First-principles data

Sr2AuAl in P21/m | r2SCAN | distance to the convex hull 40 meV/atom | N(E_F) 0.64 per eV per atom | bare Sommerfeld coefficient 6.00 mJ/(mol K²) | density 5.23 g cm⁻³
La6CoNi3 in P21/c | r2SCAN | distance to the convex hull 85 meV/atom | cohesive energy per atom 4.33 eV/atom | N(E_F) 0.91 per eV per atom | bare Sommerfeld coefficient 21.5 mJ/(mol K²) | density 6.57 g cm⁻³
Rh3CuIn2 in P4/mmm | r2SCAN | distance to the convex hull 36 meV/atom | cohesive energy per atom 4.49 eV/atom | N(E_F) 0.49 per eV per atom | bare Sommerfeld coefficient 6.96 mJ/(mol K²) | density 10.97 g cm⁻³
Ag3ZnCr8Se16 in R3m | r2SCAN | distance to the convex hull 2 meV/atom | cohesive energy per atom 3.50 eV/atom | N(E_F) 0.35 per eV per atom | bare Sommerfeld coefficient 23.2 mJ/(mol K²) | density 5.70 g cm⁻³
dicalcium ruthenate (Ca2RuO4) in I4/mmm | r2SCAN | distance to the convex hull 75 meV/atom | cohesive energy per atom 5.44 eV/atom | N(E_F) 0.24 per eV per atom | bare Sommerfeld coefficient 3.92 mJ/(mol K²) | density 4.62 g cm⁻³
VPd9Sb2 in P4/mmm | r2SCAN | distance to the convex hull 44 meV/atom | cohesive energy per atom 4.22 eV/atom | N(E_F) 0.63 per eV per atom | bare Sommerfeld coefficient 17.9 mJ/(mol K²) | density 11.04 g cm⁻³ | ΔH_f (incl. SOC) -0.328 eV/atom
Ca2GaBi2 in Cmc21 | r2SCAN+rVV10 | distance to the convex hull 89 meV/atom | cohesive energy per atom 3.20 eV/atom | N(E_F) 0.14 per eV per atom | bare Sommerfeld coefficient 1.65 mJ/(mol K²) | density 6.34 g cm⁻³ | ΔH_f (incl. SOC) -0.667 eV/atom
Ba2NiAs3 in Fmmm | r2SCAN+rVV10 | distance to the convex hull 114 meV/atom | cohesive energy per atom 4.00 eV/atom | N(E_F) 0.63 per eV per atom | bare Sommerfeld coefficient 8.94 mJ/(mol K²) | density 5.87 g cm⁻³
Sc3Mg2Ag4 in P-3m1 | r2SCAN | distance to the convex hull 41 meV/atom | cohesive energy per atom 3.20 eV/atom | N(E_F) 0.77 per eV per atom | bare Sommerfeld coefficient 16.38 mJ/(mol K²) | density 5.79 g cm⁻³
LaTh3Se4 in Cmmm | r2SCAN+rVV10 | distance to the convex hull 14 meV/atom | cohesive energy per atom 6.13 eV/atom | N(E_F) 0.61 per eV per atom | bare Sommerfeld coefficient 11.44 mJ/(mol K²) | density 9.05 g cm⁻³ | ΔH_f (incl. SOC) -1.855 eV/atom
ScHf3Fe8 in R3m | r2SCAN | distance to the convex hull 0.0 meV/atom | cohesive energy per atom 5.28 eV/atom | N(E_F) 0.50 per eV per atom | bare Sommerfeld coefficient 14.2 mJ/(mol K²) | density 9.81 g cm⁻³ | ΔH_f (incl. SOC) -0.243 eV/atom
VRuP in P21/m | r2SCAN | distance to the convex hull 40 meV/atom | cohesive energy per atom 5.54 eV/atom | N(E_F) 0.43 per eV per atom | bare Sommerfeld coefficient 3.06 mJ/(mol K²) | density 7.64 g cm⁻³
Ba4NiAu in C2/c | r2SCAN | distance to the convex hull 88 meV/atom | cohesive energy per atom 2.91 eV/atom | N(E_F) 0.85 per eV per atom | bare Sommerfeld coefficient 12.00 mJ/(mol K²) | density 5.49 g cm⁻³ | ΔH_f (incl. SOC) -0.209 eV/atom
Sr2Pd4Sb3P in P-4m2 | r2SCAN | distance to the convex hull 48 meV/atom | cohesive energy per atom 3.90 eV/atom | N(E_F) 0.45 per eV per atom | bare Sommerfeld coefficient 10.5 mJ/(mol K²) | density 7.44 g cm⁻³ | ΔH_f (incl. SOC) -0.797 eV/atom
ScNi2P2 in P4/nmm | r2SCAN | distance to the convex hull 80 meV/atom | cohesive energy per atom 4.96 eV/atom | N(E_F) 0.34 per eV per atom | bare Sommerfeld coefficient 3.95 mJ/(mol K²) | density 5.63 g cm⁻³
Hf2Pt9Ag in P4/mmm | r2SCAN | distance to the convex hull 8 meV/atom | cohesive energy per atom 6.35 eV/atom | N(E_F) 0.69 per eV per atom | bare Sommerfeld coefficient 19.6 mJ/(mol K²) | density 19.27 g cm⁻³ | ΔH_f (incl. SOC) -0.759 eV/atom
Ce2MnScS6 in R3 | r2SCAN | distance to the convex hull 90 meV/atom | cohesive energy per atom 5.22 eV/atom | N(E_F) 1.10 per eV per atom | bare Sommerfeld coefficient 26.0 mJ/(mol K²) | density 4.05 g cm⁻³
ZrZnGe in Pnma | r2SCAN | distance to the convex hull 24 meV/atom | cohesive energy per atom 4.26 eV/atom | N(E_F) 0.13 per eV per atom | bare Sommerfeld coefficient 0.93 mJ/(mol K²) | density 7.43 g cm⁻³
Zr9Al4O3 in P63/mmc | r2SCAN | distance to the convex hull 12 meV/atom | cohesive energy per atom 6.01 eV/atom | N(E_F) 0.70 per eV per atom | bare Sommerfeld coefficient 26.2 mJ/(mol K²) | density 5.99 g cm⁻³
Sr2Pd6BiP in Pmmn | r2SCAN | distance to the convex hull 37 meV/atom | cohesive energy per atom 4.06 eV/atom | N(E_F) 0.27 per eV per atom | bare Sommerfeld coefficient 6.3 mJ/(mol K²) | density 8.19 g cm⁻³ | ΔH_f (incl. SOC) -0.664 eV/atom
Ba2PtGe in P21/m | r2SCAN | distance to the convex hull 46 meV/atom | cohesive energy per atom 4.21 eV/atom | N(E_F) 0.21 per eV per atom | bare Sommerfeld coefficient 2.00 mJ/(mol K²) | density 7.08 g cm⁻³ | ΔH_f (incl. SOC) -0.784 eV/atom
Ba4PdAu in P4/mmm | r2SCAN | distance to the convex hull 31 meV/atom | cohesive energy per atom 3.09 eV/atom | N(E_F) 0.63 per eV per atom | bare Sommerfeld coefficient 8.94 mJ/(mol K²) | density 5.87 g cm⁻³ | ΔH_f (incl. SOC) -0.480 eV/atom
Sr6RhAu2 in P21/c | r2SCAN | distance to the convex hull 10 meV/atom | cohesive energy per atom 3.02 eV/atom | N(E_F) 0.54 per eV per atom | bare Sommerfeld coefficient 11.52 mJ/(mol K²) | density 5.09 g cm⁻³ | ΔH_f (incl. SOC) -0.452 eV/atom
Ta5Sb in Cmmm | r2SCAN | distance to the convex hull 71 meV/atom | cohesive energy per atom 7.12 eV/atom | N(E_F) 0.67 per eV per atom | bare Sommerfeld coefficient 9.48 mJ/(mol K²) | density 15.44 g cm⁻³ | ΔH_f (incl. SOC) -0.075 eV/atom
Sc4GeS3 in I4/mmm | r2SCAN | distance to the convex hull 0.0 meV/atom | cohesive energy per atom 5.46 eV/atom | N(E_F) 0.37 per eV per atom | bare Sommerfeld coefficient 6.96 mJ/(mol K²) | density 3.90 g cm⁻³
NiPtSb in P21/m | r2SCAN | distance to the convex hull 83 meV/atom | cohesive energy per atom 4.53 eV/atom | N(E_F) 0.33 per eV per atom | bare Sommerfeld coefficient 2.37 mJ/(mol K²) | density 13.08 g cm⁻³ | ΔH_f (incl. SOC) -0.204 eV/atom
CeMg3 in Fm-3m | r2SCAN | distance to the convex hull 0.0 meV/atom | cohesive energy per atom 2.37 eV/atom | N(E_F) 0.57 per eV per atom | bare Sommerfeld coefficient 5.32 mJ/(mol K²) | density 3.45 g cm⁻³; vs measured: Sommerfeld coefficient 370 mJ/(mol K²) (single crystal, heavy fermion, from C/T fit, heat capacity)
CoRh in P4/mmm | r2SCAN | distance to the convex hull 48 meV/atom | cohesive energy per atom 5.06 eV/atom | N(E_F) 0.80 per eV per atom | bare Sommerfeld coefficient 3.76 mJ/(mol K²) | density 10.55 g cm⁻³
L12 Ag3Au in Pm-3m | r2SCAN | distance to the convex hull 0.0 meV/atom | cohesive energy per atom 3.07 eV/atom | N(E_F) 0.25 per eV per atom | bare Sommerfeld coefficient 2.36 mJ/(mol K²) | density 12.48 g cm⁻³ | ΔH_f (incl. SOC) -0.058 eV/atom
Y2N in P-3m1 | r2SCAN+rVV10 | distance to the convex hull 65 meV/atom | cohesive energy per atom 5.79 eV/atom | N(E_F) 0.42 per eV per atom | bare Sommerfeld coefficient 2.97 mJ/(mol K²) | density 5.07 g cm⁻³
Ga2Al2Sn in I4/mmm | r2SCAN | distance to the convex hull 131 meV/atom | cohesive energy per atom 3.09 eV/atom | N(E_F) 0.31 per eV per atom | bare Sommerfeld coefficient 3.65 mJ/(mol K²) | density 5.22 g cm⁻³ | ΔH_f (incl. SOC) 0.134 eV/atom
HfZrBiP in P63mc | r2SCAN | distance to the convex hull 0.0 meV/atom | cohesive energy per atom 5.45 eV/atom | N(E_F) 0.24 per eV per atom | bare Sommerfeld coefficient 2.32 mJ/(mol K²) | density 9.78 g cm⁻³ | ΔH_f (incl. SOC) -1.011 eV/atom